Computed values

[r2SCAN meta-GGA] BaScS2F (P4/mmm): average on-site force constant of Ba = 59 N/m, average on-site force constant of Sc = 169 N/m, average on-site force constant of S = 99 N/m, average on-site force constant of F = 84 N/m
[r2SCAN meta-GGA] epsilon-NiIn: average on-site force constant of Ni = 125 N/m, average on-site force constant of In = 122 N/m
[r²SCAN+U] MnOF (C2/m): average on-site force constant of Mn = 328 N/m, average on-site force constant of O = 242 N/m, average on-site force constant of F = 108 N/m
[r²SCAN+rVV10] YAlSe3 (Pm): average on-site force constant of Y = 129 N/m, average on-site force constant of Al = 172 N/m, average on-site force constant of Se = 119 N/m
[r²SCAN+U] ZnMn3F8 (C222): average on-site force constant of Zn = 180 N/m, average on-site force constant of Mn = 163 N/m, average on-site force constant of F = 96 N/m
[r2SCAN meta-GGA] MoFeSi (F-43m): average on-site force constant of Mo = 293 N/m, average on-site force constant of Fe = 291 N/m, average on-site force constant of Si = 195 N/m
[r²SCAN+U] BaLa2Cr2O7 (I4/mmm): average on-site force constant of Ba = 128 N/m, average on-site force constant of La = 198 N/m, average on-site force constant of Cr = 343 N/m, average on-site force constant of O = 165 N/m
[r2SCAN meta-GGA] LaNi (Cmcm): average on-site force constant of La = 61 N/m, average on-site force constant of Ni = 35 N/m
[r²SCAN+U] CoGaTeO6 (P42nm): average on-site force constant of Co = 466 N/m, average on-site force constant of Ga = 286 N/m, average on-site force constant of Te = 703 N/m, average on-site force constant of O = 282 N/m
[r2SCAN meta-GGA] NaGaSi2O6 (C2/c): average on-site force constant of Na = 64 N/m, average on-site force constant of Ga = 277 N/m, average on-site force constant of Si = 743 N/m, average on-site force constant of O = 341 N/m
[r²SCAN+U] Mg14ZnFeO16 (P4/mmm): average on-site force constant of Mg = 187 N/m, average on-site force constant of Zn = 156 N/m, average on-site force constant of Fe = 194 N/m, average on-site force constant of O = 192 N/m
[r2SCAN meta-GGA] GaAl(PO4)2 (C2): average on-site force constant of Ga = 401 N/m, average on-site force constant of Al = 475 N/m, average on-site force constant of P = 1072 N/m, average on-site force constant of O = 400 N/m
[r2SCAN meta-GGA] Mg2Pd3O8 (C2/m): average on-site force constant of Mg = 145 N/m, average on-site force constant of Pd = 626 N/m, average on-site force constant of O = 237 N/m
[r2SCAN meta-GGA] ilmenite-type MgSnO3 (R-3): average on-site force constant of Mg = 151 N/m, average on-site force constant of Sn = 446 N/m, average on-site force constant of O = 220 N/m